| compound | symmetry | functional | cell volume V (Z = 1) [Å³] |
|---|---|---|---|
| UAs | Pm-3m | MACE-MPA-0 (machine-learned potential) | 42.55 |